Simulation summary

[r2SCAN meta-GGA] titanium gold nitride (Ti₃Au₂N₂) (No. 164): smallest principal value of the plasma frequency tensor = 2.64 eV, largest plasma energy ħω_p along any direction = 2.73 eV, a-axis plasma frequency = 2.73 eV, ωp,b = 2.73 eV, Drude plasma frequency for E ∥ c = 2.64 eV, square root of the Fermi-surface average of v_F² = 2.73 10⁵ m/s